DFT results

CdAu2O4 [I41/a] by DFT (r2SCAN) -> total spin moment per formula unit 0.00 μB
Heusler MnFe2Ga by LAK (remark: not the ground state) -> total spin moment per formula unit 9.00 μB
Ge1 Se4 Y2 [Fd-3m, cubic] by r²SCAN+rVV10 -> total spin moment per formula unit 0.00 μB
Be5PtTe6 [P-4m2] by DFT (r2SCAN) -> total spin moment per formula unit 0.00 μB
Ce1 Mg1 Sn1 [I4/mmm, tetragonal] by PBEsol+SOC (remark: another spin order may be lower) -> total spin moment per formula unit 0.81 μB
Co1 Fe1 [C2/m, monoclinic] by DFT (PBEsol) -> total spin moment per formula unit 4.27 μB
Ca1 La1 Zn4 [Imm2, orthorhombic] by r²SCAN+rVV10 -> total spin moment per formula unit 0.00 μB
VWO4 [Pc] by DFT (r2SCAN) -> total spin moment per formula unit 1.00 μB
K1 O6 W2 [Fm-3m, cubic] by DFT (r2SCAN) -> total spin moment per formula unit 0.00 μB
C1 Hf2 N4 [P-3m1, trigonal] by r²SCAN+rVV10 -> total spin moment per formula unit 0.00 μB
Au2 Tm1 [I4/mmm, tetragonal] by DFT (r2SCAN) (remark: 4f moments left out) -> total spin moment per formula unit 0.00 μB
double perovskite Ba2CoMoO6 by DFT (PBEsol) (remark: other calculations of this phase find no net moment) -> total spin moment per formula unit 3.0 μB
rubidium perchlorate [Cmcm, orthorhombic] by DFT (PBE) -> total spin moment per formula unit 0.00 μB
O4 Pd1 Ru2 [Ima2, orthorhombic] by DFT (r2SCAN) (remark: the magnetic order is undecided) -> total spin moment per formula unit 0.00 μB
SmIn6Sb [Cmcm] by DFT (r2SCAN) (remark: 4f moments left out) -> total spin moment per formula unit 0.00 μB
Mn2 Ni5 Pd3 [P4/mmm, tetragonal] by optPBE-vdW (remark: another spin order may be lower) -> total spin moment per formula unit 10.19 μB
Ce1 Mn1 Ru2 Si2 [Cmmm, orthorhombic] by DFT (r2SCAN) -> total spin moment per formula unit 2.49 μB
Cu1 Gd1 Sn1 Te3 [Cmcm, orthorhombic] by r²SCAN+rVV10 -> total spin moment per formula unit 0.00 μB
Sc2Fe [P-1] by DFT (r2SCAN) (remark: the magnetic order is undecided) -> total spin moment per formula unit 0.00 μB
Mg4 O5 V1 [C2/m, monoclinic] by hybrid DFT (HSE06) -> total spin moment per formula unit 0.00 μB
cesium tetrabromozincate [Pnma, orthorhombic] by r²SCAN+rVV10 -> total spin moment per formula unit 0.00 μB
Ni1 Rh3 [P63/mmc, hexagonal] by DFT (r2SCAN) -> total spin moment per formula unit 2.99 μB
B8 Cu16 Ga6 S32 Zn1 Zr1 [P-4, tetragonal] by r²SCANh -> total spin moment per formula unit 0.00 μB
Ba3 Ir2 O9 Sr1 [C2/c, monoclinic] by DFT (r2SCAN) -> total spin moment per formula unit 0.00 μB
Ba12PtAu5 [C2/m] by r²SCAN+rVV10 -> total spin moment per formula unit 1.07 μB
Br4 Na2 O1 Ti1 [Imm2, orthorhombic] by rev-vdW-DF2 -> total spin moment per formula unit 0.00 μB
NaMoCl6 [R-3] by SCAN (remark: another spin order may be lower) -> total spin moment per formula unit 1.00 μB
Fe1 Nb10 Re1 [I4/mmm, tetragonal] by r²SCAN+rVV10 (remark: another spin order may be lower) -> total spin moment per formula unit 0.58 μB
Th2S3-type titanium sesquioxide by DFT (r2SCAN) -> total spin moment per formula unit 0.00 μB
Ge1 S5 Te24 Zn30 [C2, monoclinic] by HSEsol (remark: the magnetic order is undecided) -> total spin moment per formula unit 2.00 μB
Cd2 Mn1 Te4 Zn1 [Cm, monoclinic] by DFT (PBE) (remark: another spin order may be lower) -> total spin moment per formula unit 5.00 μB
Ga5 P3 Se3 [Pmc21, orthorhombic] by r²SCAN+rVV10 -> total spin moment per formula unit 0.00 μB